Computed values

At the r²SCAN level, Cu3HfSe4 (P-43m) shows an energy above the convex hull of 74 meV/atom, a cohesive energy Ec of 4.15 eV per atom, an electronic density of states at the Fermi level N(EF) of 0.96 per eV per atom, a bare Sommerfeld coefficient of 18.16 mJ/(mol K²), a mass density of 6.18 g/cc and a formation enthalpy with spin-orbit coupling of -0.628 eV per atom. According to r2SCAN+rVV10, SrIn3Bi3 (P21/m) has an energy above the convex hull of 103 meV/atom, a cohesive energy Ec of 2.75 eV per atom, an electronic density of states at the Fermi level N(EF) of 0.42 per eV per atom, a bare Sommerfeld coefficient of 6.86 mJ/(mol K²), a mass density of 8.04 g/cc and a formation enthalpy with spin-orbit coupling of -0.246 eV per atom.